Calculated properties

| Compound | Space group | Functional | Remark | Result |
|---|---|---|---|---|
| NiPd₅Ag₂ | P2/m | HSE06 | another spin order may be lower | total spin moment 2.21 μB per formula unit |
| CrRu | Pm3̄m | r2SCAN | other calculations of this phase find no net moment | magnetic moment 2.15 μB/formula unit |
| Na₃SbFe₂O₆ | C2/m | PBE+U | - | total spin moment 0.00 μB per formula unit |
| Ti₃Ta₃Mn₆Ge₅Si | Amm2 | r2SCAN | - | total magnetic moment 16.36 μB per formula unit |
| B₂AsP | P3m1 | r²SCAN+rVV10 | - | magnetic moment per formula unit 0.00 μB |
| MnSbO₄ | Cmmm | r²SCAN+rVV10 | - | magnetic moment 0.00 μB/formula unit |
| Mn₃RhN antiperovskite | - | r2SCAN | - | magnetic moment 0.00 μB per formula unit |
| Ca₂Al₃ | Cmcm | r²SCAN+rVV10 | - | net magnetisation per formula unit 0.00 μB |
| CoPd2Ni | Cmmm | rVV10 | another spin order may be lower | magnetic moment 3.25 μB per formula unit |
| SbCr₂AlO₆ | R3 | TASK | another spin order may be lower | net magnetisation per formula unit 6.0 μB |
| YMgF5 | C2/c | PBEsol | - | magnetic moment 0.00 μB/formula unit |
| Ba10Y5Cu15O32 | P-1 | r²SCAN+U | - | total magnetic moment per formula unit 0.00 μB |
| Sr₆HgIn₄ | P4/mmm | r2SCAN | - | magnetic moment 0.00 μB per formula unit |
| CsBa2Sn6 | P-3m1 | PBE | - | magnetic moment 0.00 μB/formula unit |
| Na₂PdPb | F4̄3m | PBE | - | magnetic moment 0.00 μB/formula unit |
| PbCl2 | P-3m1 | r²SCAN+rVV10 | - | magnetic moment 0.00 μB per formula unit |
| Be₇Si₁₁C₄N₁₄ | Pmc2₁ | HSE06 | - | net magnetisation 0.00 μB per formula unit |
| CuNb₂CS₂ | P3m1 | r2SCAN | - | magnetic moment 0.00 μB/formula unit |
| CrAl2 | Cmcm | r2SCAN | - | net magnetisation 0.00 μB per formula unit |
| SrCa₃Sb₄ | P6̄2m | r2SCAN | - | net magnetisation 0.00 μB per formula unit |
| VPd₅ | Cmmm | BEEF-vdW | other calculations of this phase find no net moment | magnetic moment 1.08 μB per formula unit |
| Cs₂AsBrCl₄ | I4mm | r²SCAN+rVV10 | - | magnetic moment 0.00 μB/formula unit |
| AgSbTe | P3̄m1 | r²SCAN+rVV10 | - | magnetic moment 0.00 μB per formula unit |
| H4NiO2BrCl | Cm | PBE | another spin order may be lower | magnetic moment 2.00 μB per formula unit |